Simulation summary

According to PBEsol, AuCu3-type ScIn3 in Pm-3m has a phonon-limited resistivity at 300 K of 15.1 μΩ cm.